Within PBE+D3, perovskite OsNaO₃ is found to have an E_form of -1.30 eV/atom.

cubic SnAg₄Sc (#216) was studied in r²SCAN, where its E_form equals -0.07 eV/atom.

Within N12, rhombohedral NaGeAs (#160) is found to have an E_form of -0.22 eV/atom.

Within optB88-vdW, ZnSiP2 (Pna21) (remark: doubtful: it includes the strain energy of another functional's geometry) is found to have an E_form of -0.27 eV/atom. In experiments on ZnSiP2 (I-42d), the formation enthalpy is -123.9 kJ/mol, or -0.321 eV/atom.